Formula	Symmetry	Case	Functional	Seebeck coefficient at 900 K (doping 1e+18 per cm³) [μV/K]	Seebeck coefficient at 900 K (doping 1e+19 per cm³) [μV/K]	Seebeck coefficient at 900 K (doping 1e+20 per cm³) [μV/K]
Ba₅PtSe₄	I4/mmm	CB electrons	HSE06+SOC	-560	-362	-166